DFT results

According to r2SCAN+rVV10, Y₄MgTe₅ (I4/m, no. 87) has an ε2^inter(3 eV) of 2.7 and an ε2^inter(5 eV) of 9.3.

According to DFT-HSE06, the S 2p3/2 core level of AsS2 (P21) has an electron binding energy with the valence band edge Ev taken as zero of 161.16 eV.

At the DFT-r2SCAN level, Tb₂Ni₂In (P4/mbm, no. 127) shows a stiffness matrix element C11 of 130 GPa, a stiffness matrix element C12 of 68.5 GPa, a stiffness matrix element C13 of 69.8 GPa, a stiffness matrix element C33 of 118 GPa, a stiffness matrix element C44 of 51.1 GPa and a stiffness matrix element C66 of 45.7 GPa.

At the DFT-r2SCAN level, In₂Sn₄Te (P3̄m1, no. 164) shows a shear modulus of 11 GPa and an elastic modulus of 30 GPa.